HSEsol+SOC predicts that Zr$_3$AgAu$_5$Al$_3$ (space group Imm2, orthorhombic) has a unit cell volume (24 atoms) of 421.3 Å³ and a volume per atom of 17.55 Å³.
LAK gives B1 ScSb a cell volume of 211.4 Å³ and a number of formula units Z of 4.
r2SCAN gives InGa$_2$AlP$_4$ (space group P$\bar{4}$2m, tetragonal) a cell volume of 172.6 Å³ and a number of formula units Z of 1.
N12 gives Fr3CuAg2Sb2 (space group C2/m) a unit cell volume (16 atoms) of 598.4 Å³.